Calculated properties

Compound & Symmetry & System & Functional & Result \\
\hline
CuAg intermetallic & #187 & on the lattice of PtAg & LDA & density of states within about 0.2 eV of the Fermi level 0.313 states/eV per atom; mean Fermi velocity 11.46 10⁵ m/s \\
calcium magnesium silver silicide (CaMg$_2$AgSi) & #107 & - & PBEsol+SOC & density of states within about 0.2 eV of the Fermi level 0.422 states/eV per atom \\
WCoPt intermetallic & #44 & (110)-oriented surface, 10.9 Å film & r²SCAN & density of states within about 0.2 eV of the Fermi level 0.853 states/eV per atom \\
yttrium lutetium aluminum oxide (Y$_2$LuAlO) & #123 & - & HSE & density of states within about 0.2 eV of the Fermi level 0.547 states/eV per atom; shear modulus (Hill average) 56.13 GPa; Young's modulus (Hill average) 138.6 GPa; elastic constant C11 156.1 GPa; elastic constant C12 33.36 GPa; elastic constant C13 56.94 GPa \\